rhombohedral NiGaGe (R-3m, rhombohedral)
functional: r2SCAN meta-GGA
imaginary dielectric function ε_2 (interband only) at 3 eV: 15
imaginary dielectric function ε_2 (interband only) at 5 eV: 10

tetragonal LaIr2Sn2 (P4/nmm, tetragonal)
functional: r2SCAN meta-GGA
imaginary dielectric function ε_2 (interband only) at 0.5 eV: 33
imaginary dielectric function ε_2 (interband only) at 0.75 eV: 40
imaginary dielectric function ε_2 (interband only) at 1 eV: 40
imaginary dielectric function ε_2 (interband only) at 1.25 eV: 29
imaginary dielectric function ε_2 (interband only) at 1.5 eV: 20
imaginary dielectric function ε_2 (interband only) at 2 eV: 16

orthorhombic Ag2Nb3TeS6 (Amm2, orthorhombic)
functional: r2SCAN meta-GGA
imaginary dielectric function ε_2 (interband only) at 3 eV: 13
imaginary dielectric function ε_2 (interband only) at 5 eV: 13

Ba3Pd3Zn8 (Immm)
functional: r2SCAN meta-GGA
imaginary dielectric function ε_2 (interband only) at 3 eV: 8.8
imaginary dielectric function ε_2 (interband only) at 5 eV: 3.7

orthorhombic Zr5RuRh2 (Pbam, orthorhombic)
functional: r2SCAN meta-GGA
imaginary dielectric function ε_2 (interband only) at 0.5 eV: 85
imaginary dielectric function ε_2 (interband only) at 0.75 eV: 63
imaginary dielectric function ε_2 (interband only) at 1 eV: 46
imaginary dielectric function ε_2 (interband only) at 1.25 eV: 43
imaginary dielectric function ε_2 (interband only) at 1.5 eV: 36
imaginary dielectric function ε_2 (interband only) at 2 eV: 25

tetragonal CrCo3Ni4 (I4/mmm, tetragonal)
functional: r2SCAN meta-GGA
imaginary dielectric function ε_2 (interband only) at 3 eV: 18
imaginary dielectric function ε_2 (interband only) at 5 eV: 4.7

CeFeSi-type GdTiGe
functional: r2SCAN meta-GGA
imaginary dielectric function ε_2 (interband only) at 0.5 eV: 23
imaginary dielectric function ε_2 (interband only) at 0.75 eV: 26
imaginary dielectric function ε_2 (interband only) at 1 eV: 18
imaginary dielectric function ε_2 (interband only) at 1.25 eV: 18
imaginary dielectric function ε_2 (interband only) at 1.5 eV: 17
imaginary dielectric function ε_2 (interband only) at 2 eV: 16

orthorhombic BaPtSn2 (Cmcm, orthorhombic)
functional: r2SCAN meta-GGA
imaginary dielectric function ε_2 (interband only) at 3 eV: 13
imaginary dielectric function ε_2 (interband only) at 5 eV: 6.5

Nb14WPt (Cmmm)
functional: r2SCAN meta-GGA
imaginary dielectric function ε_2 (interband only) at 0.5 eV: 114
imaginary dielectric function ε_2 (interband only) at 0.75 eV: 64
imaginary dielectric function ε_2 (interband only) at 1 eV: 50
imaginary dielectric function ε_2 (interband only) at 1.25 eV: 37
imaginary dielectric function ε_2 (interband only) at 1.5 eV: 29
imaginary dielectric function ε_2 (interband only) at 2 eV: 25

tetragonal AgIn3As2Te2 (P-4m2, tetragonal)
functional: r2SCAN+rVV10
imaginary dielectric function ε_2 (interband only) at 0.5 eV: 2.1
imaginary dielectric function ε_2 (interband only) at 0.75 eV: 2.3
imaginary dielectric function ε_2 (interband only) at 1 eV: 2.5
imaginary dielectric function ε_2 (interband only) at 1.25 eV: 3.3
imaginary dielectric function ε_2 (interband only) at 1.5 eV: 3.4
imaginary dielectric function ε_2 (interband only) at 2 eV: 6.1

CoMnTe (F-43m)
functional: r2SCAN meta-GGA
imaginary dielectric function ε_2 (interband only) at 0.5 eV: 11
imaginary dielectric function ε_2 (interband only) at 0.75 eV: 4.2
imaginary dielectric function ε_2 (interband only) at 1 eV: 3.5
imaginary dielectric function ε_2 (interband only) at 1.25 eV: 6.2
imaginary dielectric function ε_2 (interband only) at 1.5 eV: 8.1
imaginary dielectric function ε_2 (interband only) at 2 eV: 12

BaIr2In9 (P6/mmm)
functional: r2SCAN meta-GGA
imaginary dielectric function ε_2 (interband only) at 3 eV: 13
imaginary dielectric function ε_2 (interband only) at 5 eV: 7.7